InAlPAs in Cm, (010) surface, 8.2 Å film by sX-LDA -> theoretical smallest direct gap 1.930 eV
zircon scandium vanadate, hole-type charge carriers by PBEsol on HSE06 bands -> high-energy cut-off of the phonon spectrum 122 meV